DFT results

| crystal | symmetry | theory | volume of the unit cell (hexagonal axes, 12 atoms) [Å³] | volume per atom [Å³] |
|---|---|---|---|---|
| AuBaGeSr | R3m | HISS | 463.6 | 38.63 |